Calculated properties

We ran r²SCAN on InNa2SbIBr5 (P1, triclinic) and found that its formation energy from the elements is -1.2 eV atom⁻¹.

When intermetallic Fe4Co2PdNi (Amm2, orthorhombic) is calculated with r²SCAN (remark: doubtful: it relaxed to a cell whose proportions differ from the given one's by over 8%), the total magnetic moment per atom is 2.1 μB/atom.

When lanthanum copper magnesium selenide (LaCuMgSe3) (P2_1/m, monoclinic) is calculated with r²SCAN, the hull distance is 12 meV atom⁻¹, the E_coh per atom is 4.36 eV atom⁻¹ and the calculated density is 5.58 g/cm³.

We ran r2SCAN+rVV10 on ordered MgTe0.5S0.5 (Pna2_1, orthorhombic) and found that its shear modulus G is 16 GPa and its modulus of elasticity is 43 GPa.

We ran r²SCAN on intermetallic Ir3Zn22 (C2/m, monoclinic) and found that its DOS at EF with SOC is 0.27 per eV per atom and its cohesion energy calculated with SO coupling is 2.24 eV atom⁻¹.

When ordered Mg0.125Cd0.875O (P3m1, trigonal) is calculated with HSE06, the total magnetic moment per atom is 0.0 μB/atom.

We ran r2SCAN shifted to the HSE06 gap on AuCa6N3Br2 (P-3m1, trigonal) and found that its zero-frequency electronic refractive index is 2.48, its electronic dielectric constant is 6.15, its 589 nm refractive index is 2.96, its static electronic birefringence is 0.025, its double refraction for 589 nm light is 0.337 and its threshold energy for direct absorption of 1 per micrometer is 1.74 eV.

We ran r²SCAN on lanthanum antimonide (LaSb) (I4_1md, tetragonal) and found that its theoretical band-gap energy is 0.0 eV. In the lab, LaSb (NaCl type, Fm-3m) shows a band gap of 0 eV (a metal, no gap).